Within r2SCAN meta-GGA, ZnInON in Pmc21 is found to have a vibrational free energy (50 K) of 59 meV/atom, a vibrational free energy (100 K) of 56 meV/atom, a vibrational free energy (200 K) of 45 meV/atom, a vibrational free energy (298 K) of 25 meV/atom, a vibrational free energy (600 K) of -73 meV/atom and a vibrational free energy (1000 K) of -259 meV/atom.